DFT results

compound & space group & case & theory & Os isomer shift relative to a ¹⁸⁹Ir source [mm/s] \\
\hline
osmium diselenide & C2/m & osmium-189 Mössbauer spectra & r²SCAN+rVV10 & 0.56 \\
NaOsF6 & Fm-3m & osmium-189 Mössbauer spectra & DFT-r2SCAN & 0.24 \\